Sr2LaIr6Si6 (Fmmm) by PET-OMAD-S (machine-learned potential) => cell volume V (Z = 4) 1043 Å³
tetragonal Mg4In2N (I4_1/amd, no. 141) by r2SCAN meta-GGA => unit-cell volume 508.2 Å³, number of formula units Z 4